Formula & Space group & Functional & Tc with μ* = 0.10 [K] & Tc with μ* = 0.16 [K] \\
\hline
Cu-Hf-In compound Cu$_{2}$HfIn & Fm$\bar{3}$m & r²SCAN & 0.00 & 0.00 \\
Heusler Cu$_{2}$ZrAl & Fm$\bar{3}$m & r²SCAN & 0.36 & 0.00 \\
TiNb$_{3}$Ga$_{2}$C$_{2}$ (titanium niobium gallium carbide) & P3m1 & r²SCAN & 0.30 & 0.00 \\
Pd-Au-Zn compound PdAu$_{2}$Zn$_{2}$ & R$\bar{3}$m & r²SCAN & 0.00 & 0.00 \\
NaIn & Fd-3m & r²SCAN & 0.00 & 0.00 \\
Zr-Pd-Cu compound Zr$_{2}$Pd$_{3}$Cu & P4mm & r²SCAN & 0.00 & 0.00 \\